[r2SCAN, from the Fermi surface] Rh2SnAs in P21/c: mean plasma frequency = 1.95 eV
[r2SCAN, from the Fermi surface] MgAuZn in Pnma: mean plasma frequency = 7.06 eV
[r2SCAN, from the Fermi surface] ordered Ga₀.₂Al₀.₈ in R-3m: mean plasma frequency = 10.63 eV
[r2SCAN, from the Fermi surface] Zr₂Nb₂Rh in I4/mmm: mean plasma frequency = 4.58 eV